Simulation summary

## W₂NbC₂ [R-3m, no. 166]
hybrid DFT (HSE06) results
C33: 576.3 GPa
C44: 126.9 GPa
Poisson's ratio (Voigt–Reuss–Hill average): 0.293
speed of sound (longitudinal, polycrystalline): 6.409 km s⁻¹
S-wave velocity of the polycrystalline material: 3.467 km s⁻¹
elastic Debye temperature θD: 506.1 K